SrCuBi in #187 by PET-OMAD-S (machine-learned potential) => V/N 27.3 Å³ per atom
BaS3 in #113, As_S center, Wyckoff position 2c at (0, 0.5, 0.21) by DD-RSH-CAM => (+/0) defect level above the top of the valence band 0.69 eV, (+/0) defect level below the bottom of the conduction band 2.23 eV, (0/-) defect level above the top of the valence band 1.59 eV, (0/-) defect level below the bottom of the conduction band 1.33 eV